First-principles data

According to r2SCAN+rVV10 with HSE06 band edges, S on O's site in LiTlHPO3 in C2 (site 4c at 0.15 0.56 0.59) (remark: further charges may be stable) has an unpaired-electron count n_unp at a net charge of +1 of 1 and an unpaired-electron count n_unp at a net charge of 0 of 0.00.